Compound	Space group	Theory	Formation energy from the elements [eV/atom]	experiment
tetragonal Cd$_{2}$OTe	I$\bar{4}$2d, tetragonal	r²SCAN	-0.79	-
Fe3O4	Imma	r²SCAN+U	-1.65	Fe3O4 (α, Fd-3m): formation enthalpy -1118.4 kJ/mol (298 K)